PBEsol+DMFT at 600 K with a fixed double counting gives GaV8 (I4/mmm) a share of the density of states projected onto magnetic ions at the poorer gap edge in dynamical mean-field theory (0 if there is no gap or a wide band sets it) of 0.00 % and an electronic heat capacity coefficient by DMFT of 37.53 mJ/(mol K²).

r2SCAN+rVV10 gives melt-quenched amorphous (Bi2O3)0.5(La2O3)0.5 (remark: a learned potential made the glass) a phonon entropy Sph (T = 300 K) of 3.46 k_B per atom and a zero point energy EZP of 47.4 meV per atom.

r2SCAN meta-GGA predicts that half-Heusler SnIrTa has a lowest q = 0 optical phonon frequency ν_opt (minus sign if imaginary) of 159.0 cm⁻¹, an orientation-averaged linear thermal expansion coefficient αL(300 K) of 5.495 ppm/K, a Grüneisen constant γ at 300 K of 1.652, a heat capacity Cp at 300 K of 71.85 J/(mol K) and a S(298.15 K) of 103.26 J/(mol K).

r2SCAN meta-GGA predicts that Ni2WTi3 (P4/mmm) has a hull distance of 67 meV per atom, an E_coh per atom of 5.44 eV atom⁻¹, a DOS(EF) of 1.06 per eV per atom, a band-structure Sommerfeld coefficient γ_band of 14.94 mJ/(mol K²), a density of 8.63 g cm⁻³ and a DFT+SOC formation energy of -0.217 eV atom⁻¹.

r2SCAN meta-GGA predicts that Sn6Ni6Sc (P6/mmm) has a hull distance of 69 meV per atom, an E_coh per atom of 4.21 eV atom⁻¹, a DOS(EF) of 0.41 per eV per atom, a band-structure Sommerfeld coefficient γ_band of 12.7 mJ/(mol K²), a density of 8.74 g cm⁻³ and a DFT+SOC formation energy of -0.242 eV atom⁻¹.

r2SCAN meta-GGA gives Au9Ag2Mn (P4/mmm) a hull distance of 9 meV per atom, an E_coh per atom of 3.42 eV atom⁻¹, a DOS(EF) of 0.30 per eV per atom, a band-structure Sommerfeld coefficient γ_band of 8.4 mJ/(mol K²), a density of 16.35 g cm⁻³ and a DFT+SOC formation energy of -0.114 eV atom⁻¹.

r2SCAN meta-GGA predicts that SrCa2Cu2 (P4/mbm) has a hull distance of 85 meV per atom, an E_coh per atom of 2.75 eV atom⁻¹, a DOS(EF) of 0.87 per eV per atom, a band-structure Sommerfeld coefficient γ_band of 10.25 mJ/(mol K²) and a density of 3.50 g cm⁻³.

r2SCAN meta-GGA gives ZnCuSc3 (Cmcm) a hull distance of 43 meV per atom, an E_coh per atom of 3.73 eV atom⁻¹, a DOS(EF) of 0.67 per eV per atom, a band-structure Sommerfeld coefficient γ_band of 7.85 mJ/(mol K²) and a density of 4.56 g cm⁻³.

harmonic phonons in HSE06 (as a correction to r2SCAN's) predicts that sulvanite-type TaCu3Te4 has a vibrational entropy at 298 K (HSE06) of 328.8 J/(mol K), a harmonic vibrational specific heat Cv at T = 298 K calculated with HSE06 of 192.0 J/(mol K), an upper-to-lower edge frequency ratio of the lowest phonon band gap (HSE06, 1 if no gap) of 1.13, a highest Γ-point phonon frequency without LO-TO splitting (HSE06) of 227 cm⁻¹, a HSE06 most negative phonon frequency (0 if no imaginary modes) of 0 cm⁻¹ and a HSE06 frequency of the softest zone-centre optic mode (negative when imaginary) of 60 cm⁻¹.

r2SCAN meta-GGA gives Au5PdSr6 (Cmmm) a hull distance of 65 meV per atom, an E_coh per atom of 3.39 eV atom⁻¹, a DOS(EF) of 0.62 per eV per atom, a band-structure Sommerfeld coefficient γ_band of 17.6 mJ/(mol K²), a density of 8.23 g cm⁻³ and a DFT+SOC formation energy of -0.720 eV atom⁻¹.

r2SCAN+U predicts that MgCoO2 (P21/m) has a molar heat capacity at constant volume at 50 K of 4.8 J/(mol K), a molar heat capacity at constant volume at 100 K of 24.8 J/(mol K), a molar heat capacity at constant volume at 200 K of 60.8 J/(mol K), a molar heat capacity at constant volume at 298 K of 78.4 J/(mol K), a molar heat capacity at constant volume at 600 K of 93.6 J/(mol K) and a molar heat capacity at constant volume at 1000 K of 97.6 J/(mol K).

r2SCAN meta-GGA gives ZnRhMgSr (R3m) a hull distance of 83 meV per atom, an E_coh per atom of 2.92 eV atom⁻¹, a DOS(EF) of 0.42 per eV per atom, a band-structure Sommerfeld coefficient γ_band of 3.92 mJ/(mol K²) and a density of 4.85 g cm⁻³.

r2SCAN meta-GGA predicts that ZnCu3Ca3 (Cmcm) has a hull distance of 0.0 meV per atom, an E_coh per atom of 2.93 eV atom⁻¹, a DOS(EF) of 0.51 per eV per atom, a band-structure Sommerfeld coefficient γ_band of 8.33 mJ/(mol K²) and a density of 4.15 g cm⁻³.

r2SCAN meta-GGA gives In6CuSr (P4/mmm) a hull distance of 21 meV per atom, an E_coh per atom of 2.77 eV atom⁻¹, a DOS(EF) of 0.24 per eV per atom, a band-structure Sommerfeld coefficient γ_band of 4.48 mJ/(mol K²) and a density of 6.76 g cm⁻³.

r2SCAN meta-GGA gives Zr3Ru4Al (R-3m) a hull distance of 0.0 meV per atom, an E_coh per atom of 6.48 eV atom⁻¹, a DOS(EF) of 0.38 per eV per atom, a band-structure Sommerfeld coefficient γ_band of 7.12 mJ/(mol K²) and a density of 8.96 g cm⁻³.

r2SCAN+rVV10 predicts that TlGeS2 (Pnma) has a molar heat capacity at constant volume at 50 K of 42.0 J/(mol K), a molar heat capacity at constant volume at 100 K of 64.8 J/(mol K), a molar heat capacity at constant volume at 200 K of 85.2 J/(mol K), a molar heat capacity at constant volume at 298 K of 92.4 J/(mol K), a molar heat capacity at constant volume at 600 K of 97.6 J/(mol K) and a molar heat capacity at constant volume at 1000 K of 99.2 J/(mol K).